Calculated properties

monoclinic MnTiSe₄ [P2/m] / HSE06 hybrid DFT / computed band gap: 0.00 eV
a-Al₀.₄O₀.₆, substitutional cobalt on the aluminum site (Co_Al), averaged over sites / HSE06 hybrid DFT (remark: this method failed its lab check; a learned potential made the glass; often metastable) / transition level above valence band (-1/-2): 5.57 eV / transition level below conduction band (-1/-2): -0.10 eV
Gd₂BiO₂ (001)/KNdS₂ (101̄4) stack / r2SCAN+rVV10 / shortest distance across: 2.91 Å / interface dipole: 1.49 eV
triclinic Cs₂BaPu₃O₁₂ [P1̄] / r2SCAN+U / electrons per atom (filled shells, Cs 5p): 5.9 / band centre from the valence band top (filled shells, Cs 5p): -6.59 eV / electrons per atom (filled shells, Ba 5p): 5.9 / band centre from the valence band top (filled shells, Ba 5p): -10.69 eV / electrons per atom (filled shells, Pu 6d): 1.6 / band centre from the valence band top (filled shells, Pu 6d): -3.49 eV
USbAsO6, sheet, +1% biaxial strain in its plane / MGGAC (remark: doubtful) / ionization potential: 7.00 eV
monoclinic Pd₆Cu₃Sn [P2₁/m] / r2SCAN meta-GGA / formation energy: -0.23 eV per atom
tetragonal AlMoO(PO₄)₂ [P4/ncc] / HSE06 hybrid DFT / computed band gap: 3.47 eV
monoclinic GdGaGe₂O₇ [P2₁/c] / r2SCAN meta-GGA / rms displacement at 298 K (Gd, a): 0.072 Å / rms displacement at 298 K (Gd, b): 0.062 Å / rms displacement at 298 K (Gd, c): 0.069 Å / rms displacement at 298 K (Ga, a): 0.069 Å / rms displacement at 298 K (Ga, b): 0.071 Å / rms displacement at 298 K (Ga, c): 0.061 Å
orthorhombic MgAl₄S₇ [Pmn2₁] / r2SCAN meta-GGA / field gradient Vzz (Mg): -0.58 ×10²¹ V/m² / field gradient's asymmetry (Mg): 0.56 / quadrupole coupling size (Mg): 2.79 MHz / highest NQR line (Mg): 0.793 MHz
monoclinic TiV₆Mn₂ [C2/m] / r2SCAN meta-GGA / bulk modulus: 205 GPa
trigonal ordered In₀.₅Al₁.₅NAs [P3m1] / MACE-MPA-0 (machine-learned potential) / elastic constant C44: 38.11 GPa / Poisson's ratio (Hill average): 0.339 / Vickers hardness (empirical estimate): 5.008 GPa / longitudinal speed of sound in a polycrystal: 5.590 km/s / transverse speed of sound in a polycrystal: 2.757 km/s / elastic Debye temperature: 353.1 K
trigonal Ti₃MoGe₂ [P3̄m1] / revTPSS / density of states within about 0.2 eV of the Fermi level: 0.721 states/eV per atom